Calculations on Pd8GaGe2 [C2/m] with r2SCAN yield an interband imaginary permittivity ε″ at 3 eV of 10 and an interband imaginary permittivity ε″ at 5 eV of 6.6.

With r2SCAN+rVV10, we obtain for KEuZnTe3 [Cmcm] a centroid of the occupied Zn 3d PDOS (EF = 0) of -6.66 eV, a Te 5s orbital occupancy per atom of 1.8, a centroid of the occupied Te 5s PDOS (EF = 0) of -10.24 eV, a Te 5p orbital occupancy per atom of 4.7 and a centroid of the occupied Te 5p PDOS (EF = 0) of -1.56 eV.

With r2SCAN+rVV10, we obtain for Rb3AcPu2Te6 [C2/m] a Pu 5f orbital occupancy per atom of 5.3, a mean energy of the filled plutonium 5f states measured from the valence band edge of -0.94 eV, a Te 5s orbital occupancy per atom of 1.7, a mean energy of the filled tellurium 5s states measured from the valence band edge of -10.28 eV, a Te 5p orbital occupancy per atom of 4.7 and a mean energy of the filled tellurium 5p states measured from the valence band edge of -1.92 eV.

Calculations on Na2Mg3Cl8 [R-3m] with r2SCAN shifted to the HSE06 gap yield a refractive index at 589 nm (E ⊥ c) of 1.66 and a refractive index n in the crystallographic c direction at λ = 589 nm of 1.65.

With r2SCAN, we obtain for RbMnRuAs2 [I-4m2] a Mn quadrupolar coupling magnitude of 35.6 MHz, a highest NQR transition frequency for Mn of 10.7 MHz, an electric field gradient Vzz at Ru of -1.96 ×10²¹ V/m², a ηQ(Ru) of 0.00, a Ru quadrupolar coupling magnitude of 21.8 MHz and a highest NQR transition frequency for Ru of 6.53 MHz.

With r2SCAN, we obtain for Ti2Rh2Zn [Immm] a mean Bader atomic volume of titanium of 10.5 Å^3, a mean Bader atomic volume of rhodium of 21.0 Å^3 and a mean Bader atomic volume of zinc of 14.1 Å^3.

With r2SCAN, we obtain for Mg4Ag5Al [P4/mmm] a mean Bader atomic volume of magnesium of 6.2 Å^3, a mean Bader atomic volume of silver of 27.9 Å^3 and a mean Bader atomic volume of aluminum of 11.3 Å^3.

Calculations on Zn4B6O12S [I-43m] with r2SCAN (remark: signs depend on the cell's orientation) yield an e14 of -0.06 C/m².

Calculations on strontium disulfide [Immm] with RPA@r2SCAN yield a formation energy from the elements of -1.69 eV per atom.

With r2SCAN, we obtain for YIn2 [P6/mmm] a CIE 1976 lightness of 81, a CIELAB a* of -3, a CIELAB b* of 3 and a C*ab of 4.

With HSE06, we obtain for double perovskite Sr2NdBiO6 an electronic dielectric constant of 4.01, a n of 2.00, a Δn of 0.018, a sub-bandgap reflectance of 0.111 and an electronic polarizability of 18.6 Å³ per formula unit.

With r2SCAN+rVV10, we obtain for CsZnInCl4 [P21/m] a bulk/shear modulus ratio of 2.84, a longitudinal acoustic velocity of 2.62 km s⁻¹, a transverse sound velocity of 1.28 km s⁻¹, an average speed of sound of 1.44 km s⁻¹, a T_Debye of 139 K and a minimal lattice thermal conductivity (k_min) of 0.30 W m-1 K-1.

Calculations on Rb2CuCl4·2H2O [P42/mnm] with r2SCAN yield a distance to the convex hull of 4 meV/atom, an E_coh per atom of 3.33 eV per atom and a volumetric mass density of 2.94 g/cc.

Calculations on Na14AuCd [P4/mmm] with r2SCAN+rVV10 yield a formation energy from the elements of -0.02 eV per atom.

Calculations on manganese distannide [I4/mcm] with r2SCAN yield a volumetric mass density of 7.68 g/cc, an energy relative to competing phases of 49 meV/atom, an E_coh per atom of 3.23 eV per atom and a total DOS at the Fermi energy of 0.36 per eV per atom.

Calculations on a Si antisite on the Mg site (Si_Mg) in high-temperature clinoenstatite (magnesium metasilicate) (site 4e at 0 0.1 0.25, in the growth that favours it most) with r2SCAN with HSE06 band edges (remark: further charges may be stable) yield a formation energy at the VBM for charge state +2 of -5.03 eV and a formation energy at the VBM for charge state 0 of 4.13 eV.